Within optPBE-vdW, delta-Pd2Al3 is found to have a conventional cell volume (5 atoms) of 81.87 Å³.